Calculated properties

GdO(OH) (space group P2$_{1}$/m) by r²SCAN => E above hull 0.0 meV atom⁻¹, cohesive energy (E$_{coh}$) 5.79 eV atom⁻¹, theoretical density 6.81 g/cc
Ca$_{2}$Ag$_{4}$Al$_{5}$ (space group Fmmm) by r²SCAN => bulk modulus K 71 GPa